First-principles data

formula & symmetry & theory & result \\
\hline
Li2HgNiF6 & P21/c & DFT-HSE06 & calculated direct band gap 3.75 eV; calculated band gap with SOC 3.71 eV \\
C10H10N2S6Zn & C2/c & r²SCAN+rVV10 & splitting of the top two valence bands 0.00 eV \\
HgBeTe₂ & No. 122 & r²SCAN and r²SCAN+rVV10 & n (E ⊥ c) 3.130; index of refraction for c-polarized light 2.964 \\
IrPt3Si8 & Pm-3m & vdW-DF2 & lowest optical phonon frequency at Γ (imaginary shown as negative) 89.90 1/cm \\